Computed values

Compound & Space group & Method & Remark & Result \\
\hline
Mn2TeO6 & P-31c, no. 163 & r2SCAN meta-GGA & - & unit cell volume 199.4 Å³; number of atoms in the cell 18 \\
Y2TlAs3 & P-6m2, no. 187 & DFT (PBEsol) & - & unit-cell volume (6 atoms) 147.5 Å³ \\
Zr6Se3S & Amm2, no. 38 & r2SCAN+rVV10 & - & unit-cell volume 421.0 Å³; number of formula units Z 2; volume per atom 21.05 Å³ \\
Hf2Ag & I4/mmm, no. 139 & AM05 & - & cell volume V 118.8 Å³; number of formula units Z 2 \\
γ-Si3N4 & Fd-3m & DFT-LDA & - & conventional cell volume (Z = 8) 457.1 Å³ \\
LiAgTa2O6 & R3, no. 146 & OFR2 & - & cell volume V (hexagonal axes, 30 atoms) 343.2 Å³; volume per atom 11.44 Å³ \\
aluminum tantalate & Cmmm, no. 65 & r2SCAN meta-GGA & - & conventional cell volume (Z = 2) 124.3 Å³ \\
Pd2Te3 & P-3m1, no. 164 & r2SCAN+rVV10 & - & cell volume 232.2 Å³; number of formula units Z 2 \\
Rh2Te & Cmcm & DFT (PBE) & - & unit cell volume (12 atoms) 266.5 Å³; volume per atom 22.21 Å³ \\
rosiaite-type calcium metaantimonate & - & r2SCAN+rVV10 & - & volume of the unit cell 118.8 Å³; number of formula units Z 1 \\
Pd2InSb & Pmma, no. 51 & DFT (PBE) & - & cell volume 156.4 Å³; number of atoms in the cell 8; volume per atom 19.55 Å³ \\
Al2HfZn3 & P4/mmm, no. 123 & PET-MAD-S 1.6 (machine-learned potential) & - & conventional cell volume 95.30 Å³; number of atoms in the cell 6 \\
TiSSe & P-6m2, no. 187 & optB88-vdW & - & unit cell volume (6 atoms) 126.4 Å³; volume per atom 21.07 Å³ \\
Ti2Fe2Co2InGa & P-4m2, no. 115 & r2SCAN meta-GGA & - & unit cell volume 107.5 Å³; number of formula units Z 1 \\
CdIn2SnAsP3 & Cm, no. 8 & PET-OMat-S (machine-learned potential) & - & conventional cell volume 433.8 Å³; number of atoms in the cell 16 \\
ZrNiAl & P-62m, no. 189 & DFT (PBE) & - & unit cell volume 144.7 Å³; number of formula units Z 3 \\
NaBa2SbO & P4/mmm, no. 123 & DFT-LDA & - & unit cell volume (5 atoms) 133.7 Å³ \\
δ-titanium nitride & - & DFT (PBEsol) & - & volume of the unit cell (8 atoms) 74.42 Å³ \\
HfZrS4 & P2/m & HSE06+D3(BJ) & - & unit cell volume 258.7 Å³; number of atoms in the cell 12 \\
Hf2Pt2GaBi & Pmm2, no. 25 & DFT (PBEsol) & - & unit cell volume 123.4 Å³; number of atoms in the cell 6; volume per atom 20.57 Å³ \\
Ti2GaAl & P4/mmm, no. 123 & r2SCAN meta-GGA & - & unit-cell volume 63.10 Å³; number of formula units Z 1 \\
UCu2Si2 & P4/nmm & PET-OMat-S (machine-learned potential) & - & cell volume V 157.6 Å³; number of atoms in the cell 10 \\
IrAsO4 & P2_1/c, no. 14 & r2SCAN+rVV10 & - & unit cell volume 119.4 Å³; number of formula units Z 2; volume per atom 9.950 Å³ \\
Gd2Ti2O5S2 & I4/mmm & r2SCAN meta-GGA & - & volume of the unit cell (22 atoms) 332.2 Å³; volume per atom 15.10 Å³ \\
Ni24Zn8N7 & Pm-3m, no. 221 & r2SCAN meta-GGA & - & volume of the conventional unit cell (39 atoms) 406.0 Å³ \\
Cu9Al27As18TeSe17 & Pmm2, no. 25 & r2SCANh & - & unit-cell volume (Z = 1) 1608 Å³; volume per atom 22.33 Å³ \\
germanium disulfide & P6_222, no. 180 & DFT (PBEsol) & - & conventional cell volume (Z = 3) 259.2 Å³ \\
NbGeSb & P4/nmm, no. 129 & r2SCAN meta-GGA & - & unit-cell volume (6 atoms) 114.8 Å³; volume per atom 19.13 Å³ \\
HfV2C2N & P3m1, no. 156 & r2SCAN-L & - & unit-cell volume (6 atoms) 60.20 Å³ \\
Ti3Cu2In3 & P-62m, no. 189 & HISS & doubtful & unit-cell volume 140.9 Å³; number of formula units Z 1 \\
NaCl-type yttrium antimonide & - & DFT-LDA & - & unit cell volume 222.4 Å³; number of atoms in the cell 8; volume per atom 27.80 Å³ \\
In2GaAlP4 & P3m1, no. 156 & DFT (PBE) & - & unit-cell volume 188.5 Å³; number of formula units Z 1 \\